Calculated properties

crystal & space group & method & width of the photon-energy range with hyperbolic dispersion [eV] & average interband ε₂ between 800 and 2500 nm \\
\hline
ScAuGa & No. 187 & r²SCAN & 0.00 & 27 \\
CaIrB & No. 187 & r²SCAN & 0.37 & 16 \\
La$_{2}$Pt$_{4}$In$_{5}$ & No. 69 & r²SCAN & 0.00 & 36 \\
Sc$_{2}$MgZnGa$_{2}$ & No. 187 & r²SCAN & 0.00 & 32 \\
MgIn$_{5}$ & No. 187 & r²SCAN & 0.00 & 87 \\
PtIn6Ge2 & P-62m & r²SCAN & 0.00 & 79 \\
CaRhPd2In4 & R-3m & r²SCAN & 0.00 & 29 \\